Simulation summary

ZrSiBi (I4/mmm, tetragonal), face: (0 0 1) | a learned potential, on slabs that it relaxed and DFT didn't | ⟨γ⟩_Wulff (MLIP-relaxed slabs, not DFT-relaxed) 1.13 J/m2 | relative area of the predominant {hkl} family on the equilibrium crystal shape (ECS), from MLIP-optimized slabs without DFT reoptimization 27 % | flatness of the Wulff construction from slabs optimized with a machine-learned interatomic potential and not with DFT 1.39 | elongation of the Wulff polyhedron based on surface slabs relaxed by a machine-learned force field instead of DFT 1 | ECS sphericity from MLFF-relaxed slabs without DFT relaxation 0.93 | A({001})/A_total in the Wulff construction (slabs relaxed by MLIP only, not DFT) 27 %
RbGaSe₃ (P2₁/c, monoclinic) | a learned potential, on slabs that it relaxed and DFT didn't | ⟨γ⟩_Wulff (MLIP-relaxed slabs, not DFT-relaxed) 0.23 J/m2 | relative area of the predominant {hkl} family on the equilibrium crystal shape (ECS), from MLIP-optimized slabs without DFT reoptimization 47 % | flatness of the Wulff construction from slabs optimized with a machine-learned interatomic potential and not with DFT 1.12 | elongation of the Wulff polyhedron based on surface slabs relaxed by a machine-learned force field instead of DFT 2.67 | ECS sphericity from MLFF-relaxed slabs without DFT relaxation 0.813